Mo2Rb2O7 [Ama2] was studied in r2SCAN meta-GGA, where its hole mass (along a) equals 5.7 m_e, its hole mass (along b) equals 39 m_e and its hole mass (along c) equals 44 m_e. Within r2SCAN+U, CrIn2MgF6 [I4/mmm] is found to have a hole mass (in the ab plane) of 6.8 m_e. Ag3Cr(PO4)2 [C2/m] was studied in r2SCAN+U, where its hole mass (at 4° from [10−1]) equals 3.2 m_e, its hole mass (along b) equals 7.0 m_e and its hole mass (at 4° from [101]) equals 7.5 m_e. Within r2SCAN meta-GGA, Dy3O4Br [Cmcm] is found to have a hole mass (along a) of 1.5 m_e, a hole mass (along b) of 2.2 m_e and a hole mass (along c) of 8.3 m_e. CaH6S4O16 [P-1] was studied in r2SCAN+rVV10, where its hole mass (at 3° from a) equals 3.9 m_e and its hole mass (at 19° from [01−1]) equals 28 m_e. Within r2SCAN+rVV10, AcHBrCl [R3m] is found to have a hole mass (in the ab plane) of 2.7 m_e and a hole mass (along c) of 4.0 m_e. KVO6HP [Pbca] was studied in r2SCAN meta-GGA, where its hole mass (along b) equals 4.8 m_e, its hole mass (along a) equals 13 m_e and its hole mass (along c) equals 38 m_e. K3CsSb2O5 [Cm] was studied in r2SCAN meta-GGA, where its hole mass (at 13° from a) equals 1.8 m_e, its hole mass (at 13° from the normal to the ab plane) equals 4.4 m_e and its hole mass (along b) equals 15 m_e. C4H12Cl4FeN [Pma2] was studied in r2SCAN+rVV10, where its hole mass (along c) equals 1.7 m_e. Within r2SCAN meta-GGA, MgPb2Ba3O6 [P-3m1] is found to have a hole mass (in the ab plane) of 3.6 m_e and a hole mass (along c) of 7.5 m_e. YTmK2O4 [P2/m] was studied in r2SCAN meta-GGA, where its hole mass (along b) equals 1.6 m_e, its hole mass (along a) equals 1.6 m_e and its hole mass (normal to the ab plane) equals 6.9 m_e. Within r2SCAN meta-GGA, VLi7As4 [C2/c] is found to have a hole mass (along b) of 0.76 m_e, a hole mass (at 6° from a) of 1.9 m_e and a hole mass (at 6° from the normal to the ab plane) of 2.4 m_e.